Computed values

[DFT-HSE06] CuIn2AsTe2 (I-4m2, no. 119), temperature: 300: HSE06 BTE lattice thermal conductivity κL in the best-conducting direction at 300 K = 9.10 W m-1 K-1, direction-averaged LTC in the isotopically pure limit at 300 K (phonon BTE at the HSE06 level) = 8.13 W m-1 K-1, fraction of the scattering of heat-carrying phonons arising from four-phonon (4ph) processes in an HSE06 Boltzmann transport calculation at 300 K = 16.2 %, phonon mean-free-path at a normalised accumulated thermal conductivity of 0.5 at 300 K (Peierls–Boltzmann equation, HSE06) = 104.6 nm, lattice contribution to the a-axis thermal conductivity at 300 K (HSE06 + BTE) = 9.10 W m-1 K-1, κph,b (300 K, HSE06 BTE) = 9.10 W m-1 K-1
[DFT-HSE06] Mg2Sc3AlS8 (R-3m, no. 166), temperature: 300: HSE06 BTE lattice thermal conductivity κL in the best-conducting direction at 300 K = 9.12 W m-1 K-1, direction-averaged LTC in the isotopically pure limit at 300 K (phonon BTE at the HSE06 level) = 9.07 W m-1 K-1, fraction of the scattering of heat-carrying phonons arising from four-phonon (4ph) processes in an HSE06 Boltzmann transport calculation at 300 K = 5.6 %, phonon mean-free-path at a normalised accumulated thermal conductivity of 0.5 at 300 K (Peierls–Boltzmann equation, HSE06) = 109.7 nm, lattice contribution to the a-axis thermal conductivity at 300 K (HSE06 + BTE) = 9.12 W m-1 K-1, κph,b (300 K, HSE06 BTE) = 9.12 W m-1 K-1